| Formula | Symmetry | System | Functional | Remark | Result |
|---|---|---|---|---|---|
| monoclinic Ba5In4 | C2/m, monoclinic | - | DFT-r2SCAN | - | mean Bader basin volume (Ba) 35.5 Å³; mean Bader basin volume (In) 49.1 Å³ |
| Ga4AsPSb2 | I-4 | - | PET-OMat-S (machine-learned potential) | - | shear modulus (Hill average) 35.50 GPa; Young's modulus (Hill average) 87.40 GPa; highest zone-centre vibration of the computed cell 321.4 cm⁻¹; energy of mixing from Ga2AsSb and Ga2PSb in the I-42d structure 1.351 meV/atom; Poisson's ratio (Hill average) 0.231; Vickers hardness (empirical estimate) 5.361 GPa |
| A15 Ta3Au | - | +1% biaxial strain in the (001) plane | DFT-r2SCAN | - | density 17.12 g/cm³; mean distance to the nearest neighbour 2.686 Å; shortest distance from Au to its first shell of neighbours 2.907 Å; longest distance from Au to its first shell of neighbours 2.940 Å; strain normal to the (001) plane -0.561 % |
| BaPdZrTe3 | P21/m | - | r2SCAN+rVV10 | - | elastic constant (C46) 0.7 GPa |
| (101)-oriented tetragonal IrPt3Si2 surface | I-42d, tetragonal | - | DFT-r2SCAN | - | surface energy 2.10 J/m2 |
| orthorhombic Nb4VB6 | Cmmm, orthorhombic | - | DFT-r2SCAN | - | absorption of a small sphere in water (400 to 700 nm) 13 μm²/μm³; absorption of a small sphere in water (700 to 1350 nm) 5.1 μm²/μm³ |
| monoclinic In4Ga2Te3Se3 | Cm, monoclinic | two-dimensional crystal, 2 layers | HISS | doubtful | surface ionization energy 5.70 eV |
| Sr6Se5 | C2/m | - | HSE06 + spin-orbit coupling | - | undoped Seebeck coefficient with scattering by density of states (600 K) -610 μV/K; undoped Seebeck coefficient with scattering by density of states (900 K) -409 μV/K |